W2TeO9 in Cmmm
functional: DFT (PBE)
unit-cell volume: 335.5 Å³
number of formula units Z: 2

Mg12Zn2In3Ga in P-6
functional: r2SCAN meta-GGA
volume of the unit cell: 376.8 Å³
number of atoms in the cell: 18

AgAlSb4O12 in P2/m
functional: PET-OMat-S (machine-learned potential)
volume of the unit cell: 221.6 Å³
number of formula units Z: 1

Hf2CoNi6 in C2/m
functional: PET-OMat-S (machine-learned potential)
unit cell volume: 227.5 Å³
number of formula units Z: 2

Al3BN4 in P-43m
functional: PET-OMAD-S (machine-learned potential)
cell volume (Z = 1): 73.93 Å³
volume per atom: 9.242 Å³

Au3Cu7 in C2/m
functional: PET-OMAD-S (machine-learned potential)
unit cell volume: 262.0 Å³
number of formula units Z: 2

W in Im-3m
functional: HSE06 hybrid DFT
volume of the unit cell: 31.64 Å³
number of atoms in the cell: 2

Hf3NbCu4 in P4/mmm
functional: DFT (PBEsol)
conventional cell volume (8 atoms): 126.8 Å³

La7LuTa8O8N16 in Cm
functional: HSE06 hybrid DFT
volume of the unit cell: 1043 Å³
number of formula units Z: 2
volume per atom: 13.04 Å³

RbAu2PS4 in I222
functional: r2SCAN meta-GGA
conventional cell volume (16 atoms): 423.2 Å³

Ba4Ag3Al in Pmm2
functional: r2SCAN meta-GGA
unit-cell volume: 295.1 Å³
number of atoms in the cell: 8

Co3FeSe8 in R-3
functional: r2SCAN meta-GGA
cell volume (hexagonal axes): 603.7 Å³
number of formula units Z: 3

PbMnO2 in R-3m
functional: DFT (PBE)
unit cell volume (hexagonal axes): 168.9 Å³
number of formula units Z: 3
volume per atom: 14.08 Å³

Ca2TiO4 in P21/c
functional: r2SCAN meta-GGA
volume of the unit cell (14 atoms): 173.6 Å³
volume per atom: 12.40 Å³

YMnIn in C2/m
functional: r2SCAN meta-GGA
cell volume: 254.6 Å³
number of formula units Z: 4
volume per atom: 21.22 Å³

CaNiSi3 in I4mm
functional: PET-OMat-S (machine-learned potential)
cell volume: 162.0 Å³
number of formula units Z: 2

simple cubic silicon
functional: DFT (PBEsol)
cell volume V: 15.90 Å³
number of atoms in the cell: 1

In4Al3GaO12 in R3
functional: r²SCAN+D3(BJ)
volume of the conventional unit cell (hexagonal axes): 617.2 Å³
number of atoms in the cell: 60
volume per atom: 10.29 Å³

CuAu-type copper indium diselenide
functional: r2SCAN meta-GGA
cell volume V: 98.35 Å³
number of atoms in the cell: 4

Cd2ZnSe2S in Cmc21
functional: r2SCAN meta-GGA
unit cell volume (24 atoms): 609.8 Å³

silver aluminium telluride in R-3m
functional: DFT (PBEsol)
unit cell volume (hexagonal axes, 12 atoms): 350.4 Å³
volume per atom: 29.20 Å³

Bi15Mg32CrO72 in P3
functional: r2SCAN meta-GGA
unit cell volume (120 atoms): 1367 Å³

Be2GeSiAs4 in Fmm2
functional: HSE06 hybrid DFT
cell volume: 614.7 Å³
number of atoms in the cell: 32

NaCl-type lanthanum arsenide
functional: PBE+D3
volume of the conventional unit cell (Z = 4): 233.0 Å³